Computed values

## 3R-MoSeS (R3m), at 300 K
r2SCAN+rVV10 results
lattice contribution to the thermal conductivity: 46 W m⁻¹ K⁻¹
isotopically pure lattice thermal conductivity: 52 W m⁻¹ K⁻¹
κ_lat (grain size 100 nm): 19 W m⁻¹ K⁻¹
lattice contribution to the thermal diffusivity: 24 mm²/s
volumetric heat capacity at constant volume: 1.89 MJ/(m³ K)
mode-heat-capacity-weighted average anharmonic linewidth as a percentage of frequency: 0.25